Task: estimate the r2SCAN, from the Fermi surface result for Y4Si3Se (I4/mmm).
Answer: direction-averaged plasma frequency 3.78 eV